First-principles data

Calculations on C11H16NO5P in P21 with r²SCAN+rVV10 yield a bulk modulus B$_0$ of 17 GPa. Calculations on Np2Ir3Ge in P63/mmc with DFT (r2SCAN) yield a bulk modulus B$_0$ of 181 GPa. Calculations on MoPd$_5$ in P$\bar{6}$2m with SevenNet-l3i5 (machine-learned potential) yield a bulk modulus B$_0$ of 174 GPa. Calculations on HgSc(CO3)2 in P-1 with DFT (r2SCAN) yield a bulk modulus B$_0$ of 80 GPa. With DFT (PBEsol), we obtain for CdRuNiPb in F$\bar{4}$3m a bulk modulus B$_0$ of 146 GPa. Calculations on ScCo$_2$In in Fm$\bar{3}$m with SevenNet-l3i5 (machine-learned potential) yield a bulk modulus B$_0$ of 136 GPa. With DFT (PBEsol), we obtain for RuPSe in P2$_1$/c a bulk modulus B$_0$ of 172 GPa. With DFT (r2SCAN), we obtain for Y2InB2 in Cmmm a bulk modulus B$_0$ of 81 GPa. With DFT (r2SCAN), we obtain for Dy$_6$NpO$_{12}$ in R$\bar{3}$ a bulk modulus B$_0$ of 154 GPa. Calculations on ordered CuGa$_{0.5}$Al$_{0.5}$O$_2$ in C2/m with DFT (r2SCAN) yield a bulk modulus B$_0$ of 181 GPa. With PET-MAD-S 1.6 (machine-learned potential), we obtain for AgInPb$_5$ in P4/mmm a bulk modulus B$_0$ of 42 GPa. Calculations on Hf$_4$AuGaN$_2$ in P$\bar{6}$m2 with DFT (r2SCAN) yield a bulk modulus B$_0$ of 180 GPa. Calculations on PtSbAs in P2$_1$3 with DFT (r2SCAN) yield a bulk modulus B$_0$ of 133 GPa. Calculations on ilmenite cadmium titanate in R$\bar{3}$ with DFT (r2SCAN) yield a bulk modulus B$_0$ of 171 GPa. As measured, CdTiO3 (phase not stated) has a bulk modulus of 214 GPa. With PET-OMat-S (machine-learned potential), we obtain for La3Fe2Co6Ni in R-3m a bulk modulus B$_0$ of 86 GPa. With DFT (PBEsol), we obtain for Cu$_2$In$_2$SnSb in R3m a bulk modulus B$_0$ of 74 GPa.